Computed values

TiAuZn (space group P-62m)
functional: r²SCAN
distance to the convex hull: 13 meV/atom
atomization energy per atom: 3.58 eV/atom
N(E_F): 0.35 per eV per atom
bare electronic specific heat coefficient γ: 2.46 mJ/(mol K²)
ρ_calc: 10.68 g/cc
ΔH_f (incl. SOC): -0.420 eV/atom

Mn₃NiPd₄ (space group Fmmm, no. 69)
functional: r²SCAN
distance to the convex hull: 54 meV/atom
atomization energy per atom: 4.24 eV/atom
N(E_F): 0.45 per eV per atom
bare electronic specific heat coefficient γ: 8.48 mJ/(mol K²)
ρ_calc: 9.44 g/cc

Sr2Ag4ZnSn3 (space group P-4m2)
functional: r²SCAN
distance to the convex hull: 49 meV/atom
atomization energy per atom: 2.96 eV/atom
N(E_F): 0.44 per eV per atom
bare electronic specific heat coefficient γ: 10.5 mJ/(mol K²)
ρ_calc: 6.96 g/cc
ΔH_f (incl. SOC): -0.329 eV/atom

ScPd₂Ag (space group P4/mmm, no. 123)
functional: r²SCAN
distance to the convex hull: 11 meV/atom
atomization energy per atom: 4.46 eV/atom
N(E_F): 0.21 per eV per atom
bare electronic specific heat coefficient γ: 1.96 mJ/(mol K²)
ρ_calc: 9.35 g/cc

CeAuGe (space group P6₃/mmc, no. 194)
functional: r²SCAN
distance to the convex hull: 5 meV/atom
atomization energy per atom: 4.66 eV/atom
N(E_F): 0.20 per eV per atom
bare electronic specific heat coefficient γ: 1.44 mJ/(mol K²)
ρ_calc: 9.72 g/cc
ΔH_f (incl. SOC): -0.920 eV/atom

Ag3MoCl8 (space group C222)
functional: r2SCAN+U+rVV10
distance to the convex hull: 19 meV/atom
N(E_F): 0.31 per eV per atom
bare electronic specific heat coefficient γ: 8.8 mJ/(mol K²)
ρ_calc: 4.04 g/cc

Sc₅Ag (space group Cm, no. 8)
functional: r²SCAN
distance to the convex hull: 68 meV/atom
atomization energy per atom: 3.86 eV/atom
N(E_F): 0.72 per eV per atom
bare electronic specific heat coefficient γ: 10.20 mJ/(mol K²)
ρ_calc: 3.94 g/cc

Hf₂Ni₂Cu (space group Immm, no. 71)
functional: r²SCAN
distance to the convex hull: 54 meV/atom
atomization energy per atom: 5.56 eV/atom
N(E_F): 0.67 per eV per atom
bare electronic specific heat coefficient γ: 7.95 mJ/(mol K²)
ρ_calc: 11.87 g/cc
ΔH_f (incl. SOC): -0.375 eV/atom

Y2ZnInAl (space group P21/m)
functional: r²SCAN
distance to the convex hull: 92 meV/atom
atomization energy per atom: 3.62 eV/atom
N(E_F): 0.53 per eV per atom
bare electronic specific heat coefficient γ: 6.30 mJ/(mol K²)
ρ_calc: 5.43 g/cc

Ti₃VTe₆ (space group R-3, no. 148)
functional: r2SCAN+rVV10
distance to the convex hull: 4 meV/atom
atomization energy per atom: 4.29 eV/atom
N(E_F): 0.35 per eV per atom
bare electronic specific heat coefficient γ: 8.1 mJ/(mol K²)
ρ_calc: 6.28 g/cc
ΔH_f (incl. SOC): -0.811 eV/atom

Y₄TeSe₂S (space group P2/m, no. 10)
functional: r²SCAN
distance to the convex hull: 60 meV/atom
atomization energy per atom: 5.27 eV/atom
N(E_F): 0.34 per eV per atom
bare electronic specific heat coefficient γ: 6.32 mJ/(mol K²)
ρ_calc: 5.66 g/cc
ΔH_f (incl. SOC): -1.924 eV/atom

Sr₂Ni₄ZnAs₃ (space group P-4m2, no. 115)
functional: r²SCAN
distance to the convex hull: 66 meV/atom
atomization energy per atom: 3.86 eV/atom
N(E_F): 0.55 per eV per atom
bare electronic specific heat coefficient γ: 13.0 mJ/(mol K²)
ρ_calc: 6.86 g/cc

AuZn₂Ga₈ (space group C2/m, no. 12)
functional: r²SCAN
distance to the convex hull: 105 meV/atom
atomization energy per atom: 2.60 eV/atom
N(E_F): 0.28 per eV per atom
bare electronic specific heat coefficient γ: 7.2 mJ/(mol K²)
ρ_calc: 7.20 g/cc
ΔH_f (incl. SOC): 0.036 eV/atom

Ta₂VMo (space group P4/mmm, no. 123)
functional: r²SCAN
distance to the convex hull: 63 meV/atom
atomization energy per atom: 6.66 eV/atom
N(E_F): 0.98 per eV per atom
bare electronic specific heat coefficient γ: 9.24 mJ/(mol K²)
ρ_calc: 12.84 g/cc
ΔH_f (incl. SOC): -0.117 eV/atom

Sc₅Ni₂In₄ (space group Pbam, no. 55)
functional: r²SCAN
distance to the convex hull: 0.0 meV/atom
atomization energy per atom: 4.14 eV/atom
N(E_F): 0.48 per eV per atom
bare electronic specific heat coefficient γ: 12.3 mJ/(mol K²)
ρ_calc: 6.13 g/cc

La2YGa2 (space group P4/mbm)
functional: r²SCAN
distance to the convex hull: 32 meV/atom
atomization energy per atom: 4.11 eV/atom
N(E_F): 1.02 per eV per atom
bare electronic specific heat coefficient γ: 11.95 mJ/(mol K²)
ρ_calc: 5.85 g/cc